First-principles data

Q: What does r2SCAN+rVV10 give for monoclinic Ba3SbAs [#14]?
A: The mean Bader atomic volume of barium is 32.4 Å3, the mean Bader atomic volume of antimony is 59.0 Å3 and the mean Bader atomic volume of arsenic is 47.6 Å3.

Q: What does r2SCAN+U shifted to the HSE06 gap give for tetragonal TaCrO4 [#109]?
A: The zero-frequency electronic refractive index is 2.20, the electronic dielectric constant is 4.82, the 589 nm refractive index is 2.26, the long-wavelength Δn is 0.106, the 589 nm birefringence is 0.111 and the reciprocal dispersive power is 28.

Q: What does r²SCAN give for MgAu14Ge [Amm2]?
A: The calculated electronic band gap is 0.00 eV.

Q: What does r²SCAN give for monoclinic TaZr2Te6 [#12]?
A: The calculated density is 6.71 g/cm3, the E_hull (compound itself excluded from the hull) is 29 meV/atom, the cohesive energy per atom is 4.47 eV/atom and the density of states at the Fermi level is 0.40 per eV per atom.

Q: What does r²SCAN give for cubic Ag3Pt [#221]?
A: The ω_max is 186 cm^-1, the mean vibrational frequency is 114 cm^-1, the Debye temperature θD from the average phonon frequency is 219 K, the maximum phonon gap is 0 cm^-1, the zero-point energy correction is 21.3 meV/atom and the cV(298 K) is 0.187 J/(g K).

Q: What does TASK give for monoclinic InCuSrS3 [#11] (remark: doubtful)?
A: The effective mass of electrons is 1.12 m0.

Q: What does HSE06+SOC give for the In0.5Ga0.5As/In0.6875Ga0.3125P heterojunction on a (001) InP substrate?
A: The Ec(In0.6875Ga0.3125P) - Ec(In0.5Ga0.5As) is 0.373 eV, the Ev(In0.5Ga0.5As) - Ev(In0.6875Ga0.3125P) is 0.304 eV, the calculated energy gap of In0.5Ga0.5As is 0.652 eV and the calculated energy gap of In0.6875Ga0.3125P is 1.329 eV.

Q: What does r2SCAN+U give for triclinic Ca3Mg2FeC6O18 [#2]?
A: The average phonon frequency of the Ca atoms is 207 cm^-1, the average phonon frequency of the Mg atoms is 315 cm^-1, the average phonon frequency of the Fe atoms is 199 cm^-1, the average phonon frequency of the C atoms is 1019 cm^-1 and the average phonon frequency of the O atoms is 519 cm^-1.